DFT results

crystal & space group & method & result \\
\hline
rock-salt LaSb & - & r2SCAN+D4 & cell volume (Z = 4) 279.6 Å³ \\
PdCo$_{2}$ & P$\bar{3}$m1 & PET-OMat-S (machine-learned potential) & cell volume (3 atoms) 37.68 Å³ \\
NiWSb$_{2}$ & P6$_{3}$/mmc & hybrid DFT (HSE06) & cell volume 147.1 Å³; number of formula units Z 2 \\
ordered Mg$_{0.5}$Zn$_{4.5}$SnO$_{6}$ & P31m & MACE-MPA-0 (machine-learned potential) & cell volume (24 atoms) 320.0 Å³ \\